Computed values

1. K<sub>3</sub>Fe<sub>2</sub>F<sub>9</sub> (P-62c, No. 190): PBE+U volume of the unit cell 448.0 Å³, number of atoms in the cell 28